DFT results

Compound & Symmetry & System & Method & Result \\
\hline
C4H7I2NS2 & Cc & uniaxial [010] strain of +2.4% & r2SCAN-L & calculated Eg (direct) 2.327 eV \\
SSe7SnZr3 & P3m1 & - & revPBE0 & calculated Eg (direct) 2.446 eV \\
O4SbY & I4_1/a & - & PBEsol & calculated Eg (direct) 2.536 eV \\
ordered Ga0.25Al0.75As0.5Sb0.5 & P3m1 & (11-20) surface, slab thickness = 4.2 Å & r2SCAN & calculated Eg (direct) 2.019 eV \\
AuRbS2Se & C2/c & - & DD-RSH-CAM & calculated Eg (direct) 3.279 eV \\
ordered Ca2Ta0.5Nb0.5N3 & C2 & - & HSE06 & calculated Eg (direct) 2.705 eV; directionally averaged hole effective mass (harmonic mean) 0.550 mₑ; arithmetic mean of the Voigt and Reuss shear moduli 56.98 GPa; E_VRH 148.5 GPa; VRH Poisson's ratio 0.304; aggregate compressional wave velocity VP 6.563 km s⁻¹ \\
BBiCa3O3 & P6_3/mmc & lattice fixed to that of Ca3BSbO3 & SCAN+rVV10 & calculated Eg (direct) 2.382 eV \\
Mg2Si2PSbAs2 & C2 & +1.5% biaxial strain in the (001) plane & HSE06 & calculated Eg (direct) 1.598 eV \\
Pb3STe2 & P3m1 & - & HSE06 & calculated Eg (direct) 1.192 eV \\
CsHS & P21/m & on the lattice of CsHSe & r2SCAN0 & calculated Eg (direct) 4.983 eV \\
Li2KInCl6 & R-3 & - & DD-r2SCANH & calculated Eg (direct) 7.685 eV \\